Computed values

When BaAg2BiF8 in Pmn2_1 is calculated with r2SCAN meta-GGA, the average atomic basin volume of silver from Bader analysis is 18.1 Å3, the average atomic basin volume of barium from Bader analysis is 23.5 Å3, the average atomic basin volume of bismuth from Bader analysis is 16.7 Å3 and the average atomic basin volume of fluorine from Bader analysis is 14.4 Å3.

We ran r2SCAN+U+rVV10 on K2NaCu2Cl6 in C2/m and found that its average atomic basin volume of potassium from Bader analysis is 22.3 Å3, its average atomic basin volume of sodium from Bader analysis is 8.9 Å3, its average atomic basin volume of copper from Bader analysis is 15.5 Å3 and its average atomic basin volume of chlorine from Bader analysis is 33.2 Å3.